Computed values

r2SCAN+rVV10 predicts that the (001) surface of YMgScSe4 [Imma] (ending in half a plane of Mg over Sc2Se4, from the bulk band edges) has a surface electron affinity χ of 4.5 eV.

r2SCAN+rVV10 predicts that the (10-1) surface plane of C12H12Br2N2Zn [P-1, triclinic] (terminated by Br (out of H2Br2), with H (out of CH), H, ZnBr (out of ZnCBr), C (out of C2H), half a plane of C2H2, N, CH (out of C2H), N, C (out of ZnCBr), C (out of CH), CH3, CH, C, C2H, CH2, C, H2Br (out of H2Br2) and C beneath, from the bulk band edges) has a surface electron affinity χ of 4.5 eV.